Computed values

| Compound | Symmetry | Functional | Result |
|---|---|---|---|
| NaScAs2O7 | C2 | PET-OMAD-S (machine-learned potential) | unit cell volume (Z = 2) 293.1 Å³ |
| ordered PSe1.5S0.5 | Cm | rVV10 | cell volume 573.3 Å³; number of atoms in the cell 24 |
| Ba4(CN2)N2 | Pnma | r²SCAN | volume of the unit cell (Z = 4) 792.0 Å³ |
| Pd3IrGeSi3 | R3 | rev-vdW-DF2 | cell volume (hexagonal axes) 348.0 Å³; number of atoms in the cell 24 |
| CuSnBiTe3 | P21/m | PBEsol | volume of the unit cell (Z = 2) 353.1 Å³ |
| Au2ZnSn | P21/m | r²SCAN | volume of the conventional unit cell 153.8 Å³; number of formula units Z 2 |
| Ga3Sn2 | R-3m | r²SCAN | cell volume V (hexagonal axes) 337.8 Å³; number of formula units Z 3 |
| fluorite-type HgF2 | - | PBEsol | cell volume (12 atoms) 170.7 Å³ |